DFT results

## orthorhombic Sr6CaSn3N2 (strontium calcium tin nitride) [Cmmm, orthorhombic], 119Sn Mössbauer spectroscopy
r2SCAN results
mean IS (vs. CaSnO3 or SnO2): 1.98 mm/s

## orthorhombic Sc-Nb-Pd-Sn compound ScNbPd2Sn2 [Pmn21, orthorhombic], 119Sn Mössbauer spectroscopy
r2SCAN results
mean IS (vs. CaSnO3 or SnO2): 1.57 mm/s